First-principles data

Lu3C [Immm] by DFT (r2SCAN) (remark: without LO-TO splitting) => highest zone-center phonon frequency 404 cm⁻¹
Au2GaSe4Ta2 [P3m1, No. 156] by r2SCAN+rVV10 => electrons per atom (filled shells, Ta 5d) 3.9, electrons per atom (filled shells, Se 4p) 4.4, band centre from the Fermi level (filled shells, Se 4p) -3.43 eV
Cs2Se4W [Pnma, No. 62] by r2SCAN+rVV10 => shear modulus 9 GPa, Young's modulus 22 GPa
AgLa4Na3Te8 [R3m, No. 160] by the study of doping limits (r2SCAN+rVV10, against HSE06's band edges) => p-type doping limit above the valence-band top 0.83 eV, n-type doping limit below the conduction-band bottom 0.59 eV, lower doping limit 0.59 eV
Bi2CoLa5 [Pbam, No. 55] by r2SCAN+rVV10 => elastic constant (C44) 39.1 GPa, elastic constant (C55) 28.0 GPa, elastic constant (C66) 27.3 GPa
Fm-3m RbF(100) on Fm-3m CaS(100) by r2SCAN+rVV10 with HSE06 band edges => valence offset (film less substrate) -4.61 eV, conduction offset (film less substrate) -0.265 eV
In2SSe2 [Cm, No. 8] by PET-OMAD-S (machine-learned potential) => volume 27.6 Å³ per atom
Ag2NpS6Sc2 [C2/m, No. 12] by DFT (r2SCAN) => net magnetic moment 0.00 μB per atom